Simulation summary

Compound & Symmetry & Case & Method & Cleavage energy [J/m2] \\
\hline
SnTeS4 & P2/m & sheet, 2 layers & r2SCAN+D3(BJ)-ATM & 0.2 \\
SiTe & #36 & two-dimensional (2D) nanosheet, layer count 3 & HSE06+D3 & 0.2 \\
HfPt$_2$S$_6$ & #148 & two-dimensional (2D) nanosheet, layer count 2 & HSE06+D3 & 0.3 \\
AsSeCl & #12 & two-dimensional (2D) nanosheet, layer count 3 & r2SCAN+D3(BJ) & 0.3 \\